[AM05] CsCl-type TiRu: volume of the conventional unit cell (Z = 1) = 28.13 Å³
[PBEsol] cadmium gallium selenide in C2: volume of the conventional unit cell = 353.9 Å³, number of formula units Z = 2
[r2SCAN] VFe14Ge in Cmmm: volume of the conventional unit cell = 381.1 Å³, number of formula units Z = 2
[PET-OMAD-S (machine-learned potential)] Y2PtAg in Amm2: volume of the conventional unit cell (Z = 2) = 179.2 Å³
[LDA] CaMg2P2 in P-3m1: volume of the conventional unit cell (Z = 1) = 103.7 Å³, volume per atom = 20.74 Å³
[MS2] InGa3Sb4 in P-4m2: volume of the conventional unit cell = 239.4 Å³, number of formula units Z = 1
[rev-vdW-DF2] MoReS2Se2 in Pm: volume of the conventional unit cell (6 atoms) = 114.3 Å³
[GFN1-xTB (tight binding)] InAl2P3 in Imm2: volume of the conventional unit cell = 275.7 Å³, number of atoms in the cell = 12, volume per atom = 22.97 Å³
[r2SCAN] Y8Pd7AgBi8 in F-43m: volume of the conventional unit cell = 2417 Å³, number of atoms in the cell = 96, volume per atom = 25.18 Å³
[PBE] 14H-SiC in P3m1: volume of the conventional unit cell = 293.9 Å³, number of formula units Z = 14, volume per atom = 10.50 Å³
[PBE] Ti2N2O in Cmc21: volume of the conventional unit cell = 333.9 Å³, number of formula units Z = 4, volume per atom = 16.69 Å³
[r2SCAN] Lu2AgO3(OH) in P2_1/m: volume of the conventional unit cell = 221.6 Å³, number of formula units Z = 2, volume per atom = 13.85 Å³
[r2SCAN] indium monotelluride in Pm-3m: volume of the conventional unit cell = 57.52 Å³, number of atoms in the cell = 2
[HSEsol] HfB2O5 in P21/c: volume of the conventional unit cell = 265.9 Å³, number of atoms in the cell = 32
[r2SCAN] Sr8InN4 in R-3m: volume of the conventional unit cell (hexagonal axes, 39 atoms) = 1222 Å³
[PBEsol] Y2PdInPb4 in P4/mmm: volume of the conventional unit cell = 196.0 Å³, number of atoms in the cell = 8
[optB88-vdW] CaP3 in C2/m: volume of the conventional unit cell = 326.1 Å³, number of atoms in the cell = 16
[HSE06] SrSn2As2 in R-3m: volume of the conventional unit cell (hexagonal axes, Z = 3) = 419.4 Å³
[PBEsol] NbNi2Al3 in P4/mmm: volume of the conventional unit cell (Z = 1) = 79.39 Å³, volume per atom = 13.23 Å³
[BLYP] Mg2ZrCu in I4/mmm: volume of the conventional unit cell = 318.9 Å³, number of atoms in the cell = 16
[PBEsol] Cu2CdPbSeS3 in P1: volume of the conventional unit cell = 178.7 Å³, number of atoms in the cell = 8, volume per atom = 22.34 Å³
[PBE] GaIn3As4 in R3m: volume of the conventional unit cell (hexagonal axes) = 675.5 Å³, number of formula units Z = 3
[LDA] InAlPAs in P3m1: volume of the conventional unit cell = 188.7 Å³, number of formula units Z = 2
[r2SCAN+U] Na3Ni4(BO3)4 in R3: volume of the conventional unit cell (hexagonal axes, 69 atoms) = 797.6 Å³
[PBE] Ti5TaC6 in C2/m: volume of the conventional unit cell = 249.8 Å³, number of formula units Z = 2
[r2SCAN+U+rVV10] PuVBr6 in C2/m: volume of the conventional unit cell (16 atoms) = 487.0 Å³
[PBEsol] NbCoNiAl in P4/nmm: volume of the conventional unit cell (Z = 2) = 103.1 Å³
[r2SCAN] Ta3O2 in P4/mmm: volume of the conventional unit cell (Z = 1) = 72.20 Å³
[OFR2] RuCoGaGe in F-43m: volume of the conventional unit cell = 201.8 Å³, number of formula units Z = 4
[PET-OMat-S (machine-learned potential)] CrMoO6 in Pmm2: volume of the conventional unit cell (Z = 1) = 121.5 Å³
[HSE06] SrHfF6 in P-31c: volume of the conventional unit cell = 333.8 Å³, number of atoms in the cell = 16
[PET-MAD-S 1.6 (machine-learned potential)] FrAg4Br5 in Immm: volume of the conventional unit cell = 590.9 Å³, number of formula units Z = 2